Simulation summary

We ran DFT (r2SCAN) on Ge9Pd25 [P-3, no. 147] and found that its Pd 4d PDOS at EF (states/eV/Pd atom) is 0.29, its Ge 4s PDOS at EF (states/eV/Ge atom) is 0.071 and its Ge 4p PDOS at EF (states/eV/Ge atom) is 0.40.
When Co2ZnZr [P4/mmm, no. 123] is calculated with DFT (r2SCAN), the Zr 4d PDOS at EF (states/eV/Zr atom) is 0.085, the Co 3d PDOS at EF (states/eV/Co atom) is 0.082 and the Zn 3d PDOS at EF (states/eV/Zn atom) is 0.004.
When Al2Fe [Pnma, no. 62] is calculated with DFT (r2SCAN), the Fe 3d PDOS at EF (states/eV/Fe atom) is 0.79 and the Al 3p PDOS at EF (states/eV/Al atom) is 0.15.
We ran DFT (r2SCAN) on C2SiTi4 [Cmcm, no. 63] and found that its Ti 3d PDOS at EF (states/eV/Ti atom) is 0.65, its Si 3p PDOS at EF (states/eV/Si atom) is 0.12 and its C 2p PDOS at EF (states/eV/C atom) is 0.067.
We ran DFT (r2SCAN) on Cu2Pt3 [R-3m, no. 166] and found that its Pt 5d PDOS at EF (states/eV/Pt atom) is 0.94 and its Cu 3d PDOS at EF (states/eV/Cu atom) is 0.35.
We ran DFT (r2SCAN) on CuNiZn6 [I4/mmm, no. 139] and found that its Ni 3d PDOS at EF (states/eV/Ni atom) is 0.37, its Cu 3d PDOS at EF (states/eV/Cu atom) is 0.052 and its Zn 3d PDOS at EF (states/eV/Zn atom) is 0.005.
When Hf4MoZn3 [P4/mmm, no. 123] is calculated with DFT (r2SCAN), the Hf 5d PDOS at EF (states/eV/Hf atom) is 0.61, the Mo 4d PDOS at EF (states/eV/Mo atom) is 0.69 and the Zn 3d PDOS at EF (states/eV/Zn atom) is 0.012.
When TiTaSe4 [P2/m] is calculated with r2SCAN+rVV10, the Ti 3d PDOS at EF (states/eV/Ti atom) is 0.85, the Ta 5d PDOS at EF (states/eV/Ta atom) is 0.81 and the Se 4p PDOS at EF (states/eV/Se atom) is 0.12.
When Ir11Zn6B6 [Pmmm] is calculated with DFT (r2SCAN), the Ir 5d PDOS at EF (states/eV/Ir atom) is 0.27, the Zn 3d PDOS at EF (states/eV/Zn atom) is 0.008 and the B 2p PDOS at EF (states/eV/B atom) is 0.054.
We ran DFT (r2SCAN) on Ca2SnZn2 [Immm, no. 71] and found that its Ca 3d PDOS at EF (states/eV/Ca atom) is 0.43, its Zn 3d PDOS at EF (states/eV/Zn atom) is 0.006, its Sn 5s PDOS at EF (states/eV/Sn atom) is 0.022 and its Sn 5p PDOS at EF (states/eV/Sn atom) is 0.25.
When Mn2TaTi [P4/mmm, no. 123] is calculated with DFT (r2SCAN), the Ti 3d PDOS at EF (states/eV/Ti atom) is 0.28, the Ta 5d PDOS at EF (states/eV/Ta atom) is 0.19 and the Mn 3d PDOS at EF (states/eV/Mn atom) is 0.61.
When CoCrTeO6 [P-31c] is calculated with r2SCAN+U, the Co 3d PDOS at EF (states/eV/Co atom) is 0.45, the Cr 3d PDOS at EF (states/eV/Cr atom) is 0.76, the Te 5s PDOS at EF (states/eV/Te atom) is 0.011, the Te 5p PDOS at EF (states/eV/Te atom) is 0.016 and the O 2p PDOS at EF (states/eV/O atom) is 0.19.
When MnPt3Zn [C2/c, no. 15] is calculated with DFT (r2SCAN), the Mn 3d PDOS at EF (states/eV/Mn atom) is 0.25, the Pt 5d PDOS at EF (states/eV/Pt atom) is 0.46 and the Zn 3d PDOS at EF (states/eV/Zn atom) is 0.009.
We ran DFT (r2SCAN) on Ba6N2Si5 [Pmmn, no. 59] and found that its Ba 5d PDOS at EF (states/eV/Ba atom) is 0.24, its Si 3p PDOS at EF (states/eV/Si atom) is 0.18 and its N 2p PDOS at EF (states/eV/N atom) is 0.063.
We ran DFT (r2SCAN) on CrMo [Imma, no. 74] and found that its Mo 4d PDOS at EF (states/eV/Mo atom) is 0.23 and its Cr 3d PDOS at EF (states/eV/Cr atom) is 0.28.
When Pt6ScU [P4/mmm, no. 123] is calculated with DFT (r2SCAN), the U 6d PDOS at EF (states/eV/U atom) is 0.096, the U 5f PDOS at EF (states/eV/U atom) is 1.24, the Sc 3d PDOS at EF (states/eV/Sc atom) is 0.071 and the Pt 5d PDOS at EF (states/eV/Pt atom) is 0.29.